Calculated properties

## Y2PtAl (space group Amm2, #38)
r2SCAN results
volume of the conventional unit cell: 187.7 Å³
number of formula units Z: 2

## Si7C (space group P-43m, #215)
PET-OMat-S (machine-learned potential) results
volume of the conventional unit cell (8 atoms): 140.1 Å³

## monoclinic copper germanium sulphide
MACE-MPA-0+D3(BJ) (machine-learned potential) results
volume of the conventional unit cell (24 atoms): 428.1 Å³

## Na2Li2MoO4 (space group C2/m, #12)
PET-OMat-S (machine-learned potential) results
volume of the conventional unit cell: 215.1 Å³
number of formula units Z: 2
volume per atom: 11.95 Å³

## VSn2S6 (space group C2/m, #12)
PBE+D3(BJ) results
volume of the conventional unit cell: 369.3 Å³
number of formula units Z: 2

## C40 titanium disilicide
PET-OMat-S (machine-learned potential) results
volume of the conventional unit cell: 127.4 Å³
number of atoms in the cell: 9

## PdAuAg6 (space group P4/mmm)
PBEsol results
volume of the conventional unit cell (8 atoms): 131.2 Å³
volume per atom: 16.40 Å³

## Rh2Ga2Ge (space group P-3m1)
TM results
remark: doubtful: the cell isn't fully relaxed
volume of the conventional unit cell (Z = 1): 77.16 Å³

## La4SnSe3 (space group I4/mmm, #139)
r2SCAN results
volume of the conventional unit cell: 486.9 Å³
number of atoms in the cell: 16

## strontium monoaluminate (space group P6_3, #173)
r2SCAN results
volume of the conventional unit cell: 577.1 Å³
number of formula units Z: 6
volume per atom: 13.74 Å³

## Ga4PAs2Sb (space group R3m, #160)
LDA results
volume of the conventional unit cell (hexagonal axes): 548.6 Å³
number of formula units Z: 3
volume per atom: 22.86 Å³

## SnGe3Te4 (space group Pm-3m)
r2SCAN results
volume of the conventional unit cell: 224.8 Å³
number of atoms in the cell: 8
volume per atom: 28.10 Å³

## V2Ni2PtPd (space group Pmm2, #25)
HSE06 results
volume of the conventional unit cell (6 atoms): 75.78 Å³

## MgPtGa (space group P-6m2)
MACE-MPA-0 (machine-learned potential) results
volume of the conventional unit cell (Z = 1): 50.01 Å³
volume per atom: 16.67 Å³

## BaAl2ZrO6 (space group P21/m)
PBEsol results
volume of the conventional unit cell: 277.3 Å³
number of atoms in the cell: 20

## SrCaBr4 (space group P4/nmm)
rev-vdW-DF2 results
volume of the conventional unit cell: 399.1 Å³
number of formula units Z: 2